DFT results

Au5 Pt1 (C2/m, #12), external pressure of 12 GPa by r²SCAN+SOC → density of states within about 0.2 eV of the Fermi level 0.343 states/eV per atom
B2 Bi5 Ga2 In1 (R3m, #160), using the InGa$_{2}$B$_{2}$Sb$_{5}$ cell parameters by r²SCAN+SOC → density of states within about 0.2 eV of the Fermi level 0.141 states/eV per atom
Co2 Cu2 Mo1 Zr3 (P4mm, #99) by GGA-PBEsol → density of states within about 0.2 eV of the Fermi level 0.666 states/eV per atom, shear modulus (Hill average) 49.26 GPa, Young's modulus (Hill average) 133.8 GPa, elastic constant C11 239.5 GPa, elastic constant C12 103.4 GPa, elastic constant C13 136.3 GPa
Ag1 Ca2 In1(001) slab (Pmma, #51), 10.5-Å-thick slab by HSE (remark: doubtful) → density of states within about 0.2 eV of the Fermi level 0.520 states/eV per atom